{"compound": "Ga₂AlAsSe₃", "space_group": "P1, #1", "method": "HSEsol", "net magnetic moment [μB per formula unit]": 0.00}
{"compound": "FePt", "space_group": "Amm2, #38", "method": "r2SCAN", "remark": "another spin order may be lower", "net magnetic moment [μB per formula unit]": 3.49}
{"compound": "TbB", "space_group": "Cmcm, #63", "method": "r2SCAN+rVV10", "remark": "4f moments left out", "net magnetic moment [μB per formula unit]": 0.00}
{"compound": "La₃MnPO₃Te", "space_group": "P4/nmm, #129", "method": "HSE06", "net magnetic moment [μB per formula unit]": 0.00}
{"compound": "Ca₂VO₃", "space_group": "P3̄m1, #164", "method": "r2SCAN+U", "net magnetic moment [μB per formula unit]": 0.00}
{"compound": "PuSe", "space_group": "Pm3̄m, #221", "method": "HSEsol", "remark": "another spin order may be lower", "net magnetic moment [μB per formula unit]": 5.98}
{"compound": "Lu₂MoO₆", "space_group": "C2/c, #15", "method": "r2SCAN", "net magnetic moment [μB per formula unit]": 0.00}
{"compound": "KNiUSe₃", "space_group": "Cmcm, #63", "method": "r2SCAN+rVV10", "net magnetic moment [μB per formula unit]": 1.00}
{"compound": "Ni2Cu2Zn3", "space_group": "I4/mmm", "method": "r2SCAN", "net magnetic moment [μB per formula unit]": 0.00}
{"compound": "MgGa₂H₈", "space_group": "P3̄m1, #164", "method": "r2SCAN+rVV10", "net magnetic moment [μB per formula unit]": 0.00}
{"compound": "CaCu₃MnTc₃O₁₂", "space_group": "R3̄, #148", "method": "r2SCAN+U+rVV10", "net magnetic moment [μB per formula unit]": 3.0}
{"compound": "Fe4STe3", "space_group": "Amm2", "method": "PW91", "remark": "another spin order may be lower", "net magnetic moment [μB per formula unit]": 6.95}